DFT results

Al2 Ga1 Zr2 (No. 43) by r2SCAN => first-neighbor distance r(Ga–Al) 2.65 angstrom, first-neighbor distance r(Zr–Ga) 2.83 angstrom
Li4 N3 Ta1 (No. 73) by r2SCAN => first-neighbor distance r(Ta–N) 1.90 angstrom, first-neighbor distance r(Li–N) 2.01 angstrom
Ga4 Ir5 La2 (No. 69) by r2SCAN => first-neighbor distance r(Ir–Ga) 2.45 angstrom, first-neighbor distance r(La–Ga) 3.25 angstrom
Sc11Ir4 (Fm-3m) by r2SCAN => first-neighbor distance r(Sc–Ir) 2.64 angstrom
Fe1 Mg2 Sc2 (No. 139) by r2SCAN => first-neighbor distance r(Sc–Fe) 2.76 angstrom, closest Mg–Mg contact distance 3.11 angstrom
Ag1 Cu1 Mg1 Y1 (No. 216) by r2SCAN => first-neighbor distance r(Mg–Cu) 2.95 angstrom, first-neighbor distance r(Y–Ag) 2.95 angstrom
Ni1 Pt2 Te4 (No. 12) by r2SCAN => first-neighbor distance r(Ni–Te) 2.67 angstrom, first-neighbor distance r(Pt–Te) 2.71 angstrom
Cu2 Sr3 (No. 148) by r2SCAN => closest Cu–Cu contact distance 2.45 angstrom, first-neighbor distance r(Sr–Cu) 3.19 angstrom